When the point defect Sr_{Ca} in Ca1 Si1 Sr1 [Pnma, orthorhombic] (at the defect's most favorable μ limit) is calculated with r2SCAN with HSE06 band edges, the formation energy at the VBM for charge state 0 is 0.06 eV. When Mn1 O1 P1 Si1 [Pmc21, orthorhombic] is calculated with r2SCAN, the shear modulus G is 34.1 GPa, the E is 86.2 GPa, the Poisson coefficient is 0.26, the ρ_calc is 3.29 g/cc, the modulus of hydrostatic compression is 60.2 GPa and the A^U is 1.2. We ran r2SCAN on Ca1 Cu2 Ge1 Si1 [I4mm, tetragonal] and found that its ρ_calc is 5.352 g/cc, its ⟨dNN⟩ is 2.533 Å, its lattice parameter a is 4.077 Å, its cell length c is 10.00 Å and its mean Cu-site bond distance (CN = 4) is 2.410 Å. We ran SCAN on La5 Na1 S8 [I-4, tetragonal] (remark: doubtful) and found that its mh* (harmonic average over directions) is 0.701 mₑ. When Bi2 S3 [R-3m, rhombohedral] (evaluated at temperature T = 300 K) is calculated with r2SCAN+rVV10, the third- to second-order force ratio F3/F2 in percent at classical thermal displacements is 19, the four-phonon percentage of the total scattering rate of heat-carrying phonons is 8 and the percentage of lattice thermal conductivity from wave-like tunnelling is 9. When the (010) surface of MnTiSb2O8 [Cmmm] (ending in 2 O over MnTiSb2O4) is calculated with r2SCAN+U, the out-of-plane displacement of outer oxygen atoms (positive away from the slab centre) is 0.06 Å. We ran r2SCAN on a small electron polaron in Ba1 O7 Si2 Zn2 [Cmcm, orthorhombic] (remark: no self-trapped carrier was found) and found that its trapping energy is 0.00 eV. We ran r2SCAN+SOC on As2 Ga5 In1 P4 [P1, triclinic] and found that its conduction-band effective mass is 0.11 mₑ.